| crystal | symmetry | case | functional | remark | result |
|---|---|---|---|---|---|
| rubidium calcium fluoride (Rb4Ca3F10) | I4/mmm | - | r2SCAN+U, scaled to measurement | - | energy of Mn²⁺'s emission from r2SCAN+U 2.16 eV |
| Ni0.25Mn0.75O | Fm-3m | random alloy | r2SCAN+U | - | formation energy -1.78 eV/atom |
| Zn4Ga4Al intermetallic | I4/mmm | - | DFT (r2SCAN) | - | plasma frequency 10.54 eV; rms Fermi velocity 15.1 ×10⁵ m/s; resistivity times mean free path 6.98 ×10⁻¹⁶ Ω m²; lowest plasma frequency 10.40 eV; highest plasma frequency 10.80 eV; resistivity times mean free path along best axis 6.53 ×10⁻¹⁶ Ω m² |
| Al3AuCs4Fe3H18(1 0 0) surface | P2/m | spin-paired calculation | r2SCAN+rVV10 | - | surface energy 0.19 J/m2 |
| gadolinium nickel oxide (GdNi2O4) | C2/c | - | r2SCAN+U | - | electron density of states mass 14 m_e; effective density of conduction states at 300 K 1.3e+21 per cm³; distance to the next conduction band of its spin 0.15 eV; hole mass 9.2 m_e; hole density of states mass 13 m_e; effective density of valence states at 300 K 1.1e+21 per cm³ |
| silver vanadium sulfide (Ag3V4S8) | Cm | - | DFT (r2SCAN) | - | mean Bader basin volume (Ag) 20.7 Å³; mean Bader basin volume (V) 9.3 Å³; mean Bader basin volume (S) 22.6 Å³ |
| As6Hf4O24Sr | R-3 | - | DFT (r2SCAN) | - | elastic constant (C11) 84.3 GPa; elastic constant (C12) 9.6 GPa; elastic constant (C13) 44.4 GPa; elastic constant (C33) 127 GPa; elastic constant (C44) 53.5 GPa; elastic constant (C14) -10.5 GPa |
| terbium yttrium nitride (Tb2YN) | P-3m1 | - | DFT (r2SCAN) | - | volume 24.2 Å³/atom |
| calcium tantalum oxide (Ca4Ta2O9) | P2_1/c | substitutional F impurity at the O site (FO), Wyckoff 4e, x = 0.2, y = 0.7, z = 0.63 | r2SCAN with HSE06 band edges | further charges may be stable | unpaired electrons (charge +1) 0.00; unpaired electrons (charge 0) 1 |
| gold tin selenide (AuSn5Se4) | I4/mmm | - | r2SCAN+rVV10 | - | electrons per atom (filled shells, Au 5d) 9.6; band centre from the Fermi level (filled shells, Au 5d) -4.87 eV; electrons per atom (filled shells, Sn 5s) 1.8; band centre from the Fermi level (filled shells, Sn 5s) -6.53 eV; electrons per atom (filled shells, Sn 5p) 1.9; electrons per atom (filled shells, Se 4p) 4.5 |
| Rb2CdP2S6 | P21/c | - | r2SCAN+rVV10 | - | field gradient Vzz (Rb) -2.62 ×10²¹ V/m²; field gradient's asymmetry (Rb) 0.94; quadrupole coupling size (Rb) 8.45 MHz; highest NQR line (Rb) 4.81 MHz; field gradient Vzz (Cd) 4.02 ×10²¹ V/m²; field gradient's asymmetry (Cd) 0.23 |
| C18H26N4NiO4 | P-1 | - | r2SCAN+rVV10 | - | effective density of valence states at 300 K 6.7e+20 per cm³; distance to the next valence band of its spin 0.37 eV; distance to the valence top of the other spin 0.29 eV |